First-principles data

Na2UPuBr8 (#10); r2SCAN+U; energy separation to the next valence band of the same spin 0.00 eV; absolute VBM↑–VBM↓ separation 2.13 eV
LiMgCoF6 (#102); r2SCAN+U; energy separation to the next valence band of the same spin 0.00 eV
FrAuPuSe3 (#63); r2SCAN+rVV10; energy separation to the next valence band of the same spin 0.13 eV
LiSrCuF6 (P312); r2SCAN meta-GGA; energy separation to the next valence band of the same spin 0.00 eV; absolute VBM↑–VBM↓ separation 0.44 eV
RbCeTiS4 (#11); r2SCAN+rVV10; energy separation to the next valence band of the same spin 0.00 eV; absolute VBM↑–VBM↓ separation 1.32 eV
RbIrCl6 (#166); r2SCAN+rVV10; energy separation to the next valence band of the same spin 0.16 eV
SrCu2(BO3)2 (SCBO) (#121); r2SCAN meta-GGA; energy separation to the next valence band of the same spin 0.13 eV
Sc3IrO7 (C2221); r2SCAN meta-GGA; energy separation to the next valence band of the same spin 0.00 eV
CsMnCl3·2H2O (#54); r2SCAN+U; energy separation to the next valence band of the same spin 0.00 eV
NaCrP2S7 (C2); r2SCAN meta-GGA; energy separation to the next valence band of the same spin 0.06 eV
Cs3Ti2Cl9 (#194); r2SCAN+U+rVV10; energy separation to the next valence band of the same spin 0.00 eV
LiEuB3S6 (Cc); r2SCAN meta-GGA; energy separation to the next valence band of the same spin 0.00 eV; absolute VBM↑–VBM↓ separation 2.41 eV
BaCrP2O7 (#2); r2SCAN+U; energy separation to the next valence band of the same spin 0.00 eV
Cs2NiVS4 (#15); r2SCAN+rVV10; energy separation to the next valence band of the same spin 0.00 eV
SrMnGe2S6 (#15); r2SCAN+rVV10; energy separation to the next valence band of the same spin 0.04 eV
Ra2YOsO6 (#225); r2SCAN meta-GGA; energy separation to the next valence band of the same spin 0.30 eV
Ba2TbWO6 (#12); r2SCAN+U; energy separation to the next valence band of the same spin 2.32 eV
CaCoRuO6 (#149); r2SCAN+U; energy separation to the next valence band of the same spin 0.20 eV
MnPaTeS2 (P21/m); r2SCAN meta-GGA; energy separation to the next valence band of the same spin 0.27 eV
Fr2RbCeCl6 (Fm-3m); r2SCAN+U; energy separation to the next valence band of the same spin 2.45 eV; absolute VBM↑–VBM↓ separation 2.46 eV
Ra2Cu(PO4)2 (C2/m); r2SCAN meta-GGA; energy separation to the next valence band of the same spin 0.30 eV
Gd3CuO6 (#2); r2SCAN meta-GGA; energy separation to the next valence band of the same spin 0.12 eV
KMoO(P2O7) (#14); r2SCAN+U; energy separation to the next valence band of the same spin 0.00 eV
K2MgMnCl6 (R-3m); r2SCAN+U+rVV10; energy separation to the next valence band of the same spin 0.08 eV